Simulation summary

r2SCAN gives Y2ScRu2 [Immm] a real part of the dielectric constant at a wavelength of 633 nm of 2.4 and an imaginary part of the dielectric function at 633 nm of 22. r2SCAN predicts that Sc2Si [P4/nmm] has a magnetization M of 0.00 μB/atom. r2SCAN predicts that ordered ZnGa0.5Al0.5 [C2/m] (under an applied pressure of 8 GPa) has a D(E) averaged from about 0.2 eV below to about 0.2 eV above E_F of 0.271 states/eV per atom and a Fermi velocity averaged over the Fermi surface of 14.48 10⁵ m/s. r2SCAN predicts that Li4DyTm3S8 [R-3m] has an energy above hull (E_hull) of 1 meV/atom and a density of 4.98 g/cm3. r2SCAN+U predicts that CuNi9O10 [P-1] has a hole effective mass at 3° from the b axis of 3.5 m₀, a m_h at 19° to the (001) plane normal of 25 m₀ and a hole effective mass at 22 degrees from the crystallographic a direction of 36 m₀. r2SCAN+rVV10 predicts that R3m InSe(0001) on I-42d MgSiAs2(100) has a work of separation W_sep of 0.31 J/m^2, a shortest nearest-neighbor distance across the interface of 2.74 Å and an interface dipole barrier of -0.16 eV. r2SCAN predicts that Li2Sn(OH)6 [P21/c] (remark: without LO-TO splitting) has a highest-frequency Γ mode without LO–TO splitting of 3627 cm^-1. r2SCAN+rVV10 predicts that a C6H6O4(1 0 -1) slab [P21/m] (terminated by O (out of CO2), with O, H, CO (out of CO2) and C2H beneath) has a half the trace of the surface stress tensor (tensile positive) of 0.0 N/m. r2SCAN gives Ba2AmZrO6 [P4/mmm] an average volume per atom of 15.9 Å3/atom. r2SCAN with HSE06 band edges predicts that Hf on Y's site in Y2(CN2)3 [R-3c] has a transition level ε(+1/−1) measured from the VBM of 4.12 eV, a transition level ε(+1/−1) measured down from the CBM of 1.10 eV and a transition level ε(−1/−3) measured from the VBM of 5.06 eV. PBEsol gives the Ge_Pd^0 defect in SrPdRhGe2 [P4/nmm] (30-atom cell, μ_i = μ_i(pure element)) (remark: doubtful) an E_f of 0.67 eV. rigid-ion Morse (force field) predicts that Ge2SnSiO8 [Pmmm] ([001] axis strained uniaxially by -1%) has an elastic strain energy of 1.503 meV/atom and a σ (uniaxial, tension positive) of -5.000 GPa.